First-principles data

ZnMnO3 [R-3] by r²SCAN+U => theoretical density 5.72 g/cm^3, energy relative to competing phases 8 meV per atom
orthorhombic tantalum tungsten molybdenum arsenide (TaW2MoAs4) [Pmm2] by r²SCAN => theoretical density 11.91 g/cm^3, mean NN distance 2.560 Å, lattice parameter along the a axis 3.355 Å, length of lattice vector b 6.733 Å, length of lattice vector c 5.826 Å, average distance from the As site to its 6 nearest neighbors 2.568 Å
trigonal Bi2Sb4Te9 [P-3m1] by rev-vdW-DF2 => theoretical density 6.80 g/cm^3, energy relative to competing phases -2 meV per atom
Ir4GeSi3 [Pm] by r²SCAN => theoretical density 13.24 g/cm^3, energy relative to competing phases 19 meV per atom, atomization energy per atom 6.40 eV per atom, DOS at E_F 0.45 per eV per atom
orthorhombic sodium vanadium fluoride (Na5V3F14) [Cccm] by r²SCAN+U => theoretical density 3.23 g/cm^3
monoclinic ordered Cs2TeSe1.5S0.5 [Pm] by r²SCAN+rVV10 => theoretical density 4.69 g/cm^3, energy relative to competing phases 11 meV per atom, atomization energy per atom 2.96 eV per atom